DFT results

r2SCAN+SOC gives triclinic Ta10IrPd (space group P-1, triclinic) a unit-cell volume of 207.9 Å³ and a number of atoms in the cell of 12.